Simulation summary

A neutral Al-on-Te antisite (site 2 of 2) in SrAl2Te4 (Cccm) (28-atom cell) was studied in revM06 (remark: doubtful), where its theoretical max. energy gap near EF equals 1.879 eV.
Zn_{Li} (6-fold site) in Co1 F6 Li2 Na1 (No. 146) (1 in 8) was studied in HSE06 (remark: doubtful), where its theoretical max. energy gap near EF equals 2.704 eV.